First-principles data

- Ni$_{4}$Sb$_{2}$Sr [No. 166], 121Sb Mössbauer spectrum: r2SCAN Sb Mössbauer shift δ (w.r.t. InSb) 2.06 mm/s, Sb quadrupole interaction eQV_zz 4.11 mm/s, main component V$_{zz}$ of the EFG tensor at Sb -9.36 ×10²¹ V/m², η$_{Q}$(Sb) 0.00
- F$_{7}$LiSb$_{2}$ [No. 62], 121Sb Mössbauer spectrum: r2SCAN+rVV10 Sb Mössbauer shift δ (w.r.t. InSb) -6.47 mm/s, Sb quadrupole interaction eQV_zz 15.78 mm/s, main component V$_{zz}$ of the EFG tensor at Sb -36.0 ×10²¹ V/m², η$_{Q}$(Sb) 0.01
- SrSnSb2 [I4/mcm], 121Sb Mössbauer spectrum: r2SCAN+rVV10 Sb Mössbauer shift δ (w.r.t. InSb) -0.58 mm/s, Sb quadrupole interaction eQV_zz 15.93 mm/s, main component V$_{zz}$ of the EFG tensor at Sb -36.3 ×10²¹ V/m², η$_{Q}$(Sb) 0.32
- Ba2SnSbAs [P21/m], 121Sb Mössbauer spectrum: r2SCAN+rVV10 Sb Mössbauer shift δ (w.r.t. InSb) -0.01 mm/s, Sb quadrupole interaction eQV_zz 13.40 mm/s, main component V$_{zz}$ of the EFG tensor at Sb -30.6 ×10²¹ V/m², η$_{Q}$(Sb) 0.55
- Ba$_{4}$LuO$_{8}$Sb [No. 65], 121Sb Mössbauer spectrum: r2SCAN Sb Mössbauer shift δ (w.r.t. InSb) 8.11 mm/s, Sb quadrupole interaction eQV_zz -0.32 mm/s, main component V$_{zz}$ of the EFG tensor at Sb 0.72 ×10²¹ V/m², η$_{Q}$(Sb) 0.87
- CaIO$_{2}$Sb [No. 63], 121Sb Mössbauer spectrum: r2SCAN Sb Mössbauer shift δ (w.r.t. InSb) -4.69 mm/s, Sb quadrupole interaction eQV_zz 10.67 mm/s, main component V$_{zz}$ of the EFG tensor at Sb -24.3 ×10²¹ V/m², η$_{Q}$(Sb) 0.18
- Bi$_{2}$MnO$_{8}$Sb [No. 65], 121Sb Mössbauer spectrum: r2SCAN Sb Mössbauer shift δ (w.r.t. InSb) 7.38 mm/s, Sb quadrupole interaction eQV_zz 2.26 mm/s, main component V$_{zz}$ of the EFG tensor at Sb -5.15 ×10²¹ V/m², η$_{Q}$(Sb) 0.63
- Au$_{8}$In$_{2}$Sb [No. 12], 121Sb Mössbauer spectrum: r2SCAN Sb Mössbauer shift δ (w.r.t. InSb) -1.76 mm/s, Sb quadrupole interaction eQV_zz 6.36 mm/s, main component V$_{zz}$ of the EFG tensor at Sb -14.5 ×10²¹ V/m², η$_{Q}$(Sb) 0.52
- SbY$_{2}$Zn [No. 38], 121Sb Mössbauer spectrum: r2SCAN+rVV10 Sb Mössbauer shift δ (w.r.t. InSb) 1.76 mm/s, Sb quadrupole interaction eQV_zz 3.43 mm/s, main component V$_{zz}$ of the EFG tensor at Sb -7.83 ×10²¹ V/m², η$_{Q}$(Sb) 0.41
- Fe$_{4}$Sb$_{12}$Sc [No. 204], 121Sb Mössbauer spectrum: r2SCAN Sb Mössbauer shift δ (w.r.t. InSb) -0.78 mm/s, Sb quadrupole interaction eQV_zz 8.06 mm/s, main component V$_{zz}$ of the EFG tensor at Sb -18.4 ×10²¹ V/m², η$_{Q}$(Sb) 0.51
- ordered RbSnSb$_{0.5}$As$_{0.5}$ [No. 156], 121Sb Mössbauer spectrum: r2SCAN+rVV10 Sb Mössbauer shift δ (w.r.t. InSb) -0.14 mm/s, Sb quadrupole interaction eQV_zz 4.47 mm/s, main component V$_{zz}$ of the EFG tensor at Sb -10.2 ×10²¹ V/m², η$_{Q}$(Sb) 0.00
- Mn$_{2}$SbTi [No. 225], 121Sb Mössbauer spectrum: r2SCAN Sb Mössbauer shift δ (w.r.t. InSb) 3.27 mm/s, Sb quadrupole interaction eQV_zz 0.00 mm/s
- BeSb$_{2}$Ti$_{6}$ [No. 189], 121Sb Mössbauer spectrum: r2SCAN Sb Mössbauer shift δ (w.r.t. InSb) 2.08 mm/s, Sb quadrupole interaction eQV_zz -3.04 mm/s, main component V$_{zz}$ of the EFG tensor at Sb 6.93 ×10²¹ V/m², η$_{Q}$(Sb) 0.00
- Eu$_{3}$O$_{7}$Sb [No. 63], 121Sb Mössbauer spectrum: r2SCAN Sb Mössbauer shift δ (w.r.t. InSb) 7.97 mm/s, Sb quadrupole interaction eQV_zz -5.76 mm/s, main component V$_{zz}$ of the EFG tensor at Sb 13.1 ×10²¹ V/m², η$_{Q}$(Sb) 0.36
- Au$_{5}$Mg$_{4}$Sb [No. 123], 121Sb Mössbauer spectrum: r2SCAN Sb Mössbauer shift δ (w.r.t. InSb) -4.54 mm/s
- Cu$_{4}$Sb [No. 87], 121Sb Mössbauer spectrum: r2SCAN Sb Mössbauer shift δ (w.r.t. InSb) 0.78 mm/s, Sb quadrupole interaction eQV_zz 1.54 mm/s, main component V$_{zz}$ of the EFG tensor at Sb -3.50 ×10²¹ V/m², η$_{Q}$(Sb) 0.00
- MgPd$_{9}$Sb$_{2}$ [No. 123], 121Sb Mössbauer spectrum: r2SCAN Sb Mössbauer shift δ (w.r.t. InSb) 0.39 mm/s, Sb quadrupole interaction eQV_zz -0.22 mm/s, main component V$_{zz}$ of the EFG tensor at Sb 0.50 ×10²¹ V/m², η$_{Q}$(Sb) 0.00
- La$_{2}$PSb$_{2}$Sc$_{2}$ [No. 139], 121Sb Mössbauer spectrum: r2SCAN+rVV10 Sb Mössbauer shift δ (w.r.t. InSb) 1.39 mm/s, Sb quadrupole interaction eQV_zz 1.07 mm/s, main component V$_{zz}$ of the EFG tensor at Sb -2.45 ×10²¹ V/m², η$_{Q}$(Sb) 0.00
- GeLa$_{4}$SbSe$_{2}$ [No. 10], 121Sb Mössbauer spectrum: r2SCAN+rVV10 Sb Mössbauer shift δ (w.r.t. InSb) 1.14 mm/s, Sb quadrupole interaction eQV_zz -0.99 mm/s, main component V$_{zz}$ of the EFG tensor at Sb 2.26 ×10²¹ V/m², η$_{Q}$(Sb) 0.75
- C$_{2}$SbTi$_{3}$ [No. 194], 121Sb Mössbauer spectrum: r2SCAN Sb Mössbauer shift δ (w.r.t. InSb) -0.19 mm/s, Sb quadrupole interaction eQV_zz 11.67 mm/s, main component V$_{zz}$ of the EFG tensor at Sb -26.6 ×10²¹ V/m², η$_{Q}$(Sb) 0.00
- FO$_{5}$Pr$_{2}$Sb [No. 14], 121Sb Mössbauer spectrum: r2SCAN Sb Mössbauer shift δ (w.r.t. InSb) 7.96 mm/s, Sb quadrupole interaction eQV_zz -2.99 mm/s, main component V$_{zz}$ of the EFG tensor at Sb 6.81 ×10²¹ V/m², η$_{Q}$(Sb) 0.12
- Pd$_{7}$Sb$_{2}$Zn [No. 139], 121Sb Mössbauer spectrum: r2SCAN Sb Mössbauer shift δ (w.r.t. InSb) 1.42 mm/s, Sb quadrupole interaction eQV_zz 3.89 mm/s, main component V$_{zz}$ of the EFG tensor at Sb -8.88 ×10²¹ V/m², η$_{Q}$(Sb) 0.00
- Au$_{2}$SbSn [No. 123], 121Sb Mössbauer spectrum: r2SCAN Sb Mössbauer shift δ (w.r.t. InSb) -1.87 mm/s, Sb quadrupole interaction eQV_zz -1.29 mm/s, main component V$_{zz}$ of the EFG tensor at Sb 2.94 ×10²¹ V/m², η$_{Q}$(Sb) 0.00
- SbTb [No. 225], 121Sb Mössbauer spectrum: r2SCAN+rVV10 Sb Mössbauer shift δ (w.r.t. InSb) 1.41 mm/s, Sb quadrupole interaction eQV_zz 0.00 mm/s